Simulation summary

Formula	Symmetry	System	Theory	Result
RuNi2Si6	I4/mmm	(100) surface, 3.9 Å film	PBE	calculated bandgap 0.00 eV
Fe2Pd	I4/mmm	-	PBEsol	density of states within about 0.2 eV of the Fermi energy 0.817 states/eV per atom; average electron speed at the Fermi level 3.474 10⁵ m/s; spin polarisation in the vicinity of the Fermi level -59.73 %; largest on-site spin moment 2.708 μB